Compound; Symmetry; Theory; Result
BiCuOSe; P4/nmm; PBE; "unit cell volume 142.3 Å³; number of formula units Z 2"
HfCoNi4; F-43m; PET-OMat-S (machine-learned potential); "unit cell volume 297.7 Å³; number of formula units Z 4"
quartz (SiO2); P3221; revTPSS; "unit cell volume 118.3 Å³; number of formula units Z 3; volume per atom 13.15 Å³"
SrO; P42/mnm; r2SCAN; volume of the unit cell (Z = 4) 180.6 Å³
NbWReS6; Cm; PBE+D3(BJ); cell volume V (18 atoms) 314.4 Å³
K2TeBr3Cl3; Cm; MACE-MPA-0 (machine-learned potential); "conventional cell volume (Z = 2) 625.3 Å³; volume per atom 34.74 Å³"
Ba2CuHgO4; P4/mmm; r2SCAN; "volume of the conventional unit cell 145.6 Å³; number of atoms in the cell 8"
B11 TiAg; P4/nmm; TM; "unit cell volume 67.43 Å³; number of atoms in the cell 4"
ordered Cd0.5Hg0.5Te; P4/mmm; MACE-MPA-0 (machine-learned potential); unit cell volume (4 atoms) 117.6 Å³
CuCd2GaS4; I-4; HISS; "conventional cell volume 346.6 Å³; number of atoms in the cell 16"
HgZn3STe3; Amm2; Stillinger-Weber (force field); "unit cell volume 438.1 Å³; number of formula units Z 2"
Na3BaAcO4; P1; r2SCAN; "volume of the unit cell (Z = 2) 321.5 Å³; volume per atom 17.86 Å³"
BaMg2P2; I4/mmm; r2SCAN; volume of the unit cell (10 atoms) 241.2 Å³
Re2SeMoO12; P4mm; SevenNet-0 (machine-learned potential); "conventional cell volume 242.9 Å³; number of formula units Z 1; volume per atom 15.18 Å³"
beta-MoGe2; I4/mmm; HSE12; "unit cell volume 88.41 Å³; number of formula units Z 2"
cubic PbTiO3; Pm-3m; r2SCAN; "cell volume 60.95 Å³; number of atoms in the cell 5; volume per atom 12.19 Å³"
WN; P63mc; PET-MAD-S 1.6 (machine-learned potential); "cell volume V 47.40 Å³; number of formula units Z 2; volume per atom 11.85 Å³"
Cd2Cl3Br; P3m1; PBE+D3(BJ); "conventional cell volume 156.2 Å³; number of formula units Z 1"
MgSc2TaS6; P-31m; r2SCAN+rVV10; volume of the unit cell (10 atoms) 197.9 Å³
RuCo3Ni3Zn; Fmm2; PBEsol; "unit-cell volume (Z = 8) 700.3 Å³; volume per atom 10.94 Å³"
Mn2PAs; Pmc21; PET-OMat-S (machine-learned potential); volume of the unit cell (8 atoms) 104.9 Å³
1T-ZrS2; P-3m1; PET-OMat-S+D3(BJ) (machine-learned potential); unit-cell volume (Z = 1) 65.47 Å³
double perovskite Ba2InNbO6; -; r2SCAN; "cell volume V (Z = 4) 573.2 Å³; volume per atom 14.33 Å³"
ordered Sr0.5Ca0.5F2; P4/mmm; PET-MAD-S 1.6+D3(BJ) (machine-learned potential); "conventional cell volume (6 atoms) 88.19 Å³; volume per atom 14.70 Å³"
Mg2SnHg3Se3Te3; Cm; HSE06; "unit cell volume 771.1 Å³; number of atoms in the cell 24; volume per atom 32.13 Å³"
Gd2Ni2Al; Immm; r2SCAN+rVV10; "unit-cell volume (10 atoms) 186.9 Å³; volume per atom 18.69 Å³"
Fr2AgBi; Cmcm; r2SCAN+rVV10; cell volume V (16 atoms) 709.9 Å³
ordered Hg0.75Zn0.25Te; Pm; r2SCAN+D3(BJ)-ATM; "cell volume 265.3 Å³; number of atoms in the cell 8"
Au2HgSiTe4; I-42m; PBEsol; volume of the unit cell (16 atoms) 483.8 Å³
Nb3W2Mo4; P-3m1; r2SCAN; "cell volume 147.2 Å³; number of atoms in the cell 9"
BaSrH2Br4; Pm; PET-OMat-S (machine-learned potential); unit cell volume (8 atoms) 236.0 Å³
Hf5GeN8; R-3m; r2SCAN; "unit cell volume (hexagonal axes) 535.2 Å³; number of formula units Z 3; volume per atom 12.74 Å³"